Simulation summary

## P63/mmc V2AlC(0001) on Fm-3m PbS(100)
r2SCAN+rVV10 results
remark: this method failed a lab check: work of separation
ideal work of separation: 3.10 J m-2

## calcium pyroniobate (space group Fd-3m, No. 227)
DFT-r2SCAN results
remark: has imaginary modes
most negative vibrational frequency of the lattice: -75 cm⁻¹
maximum phonon frequency: 895 cm⁻¹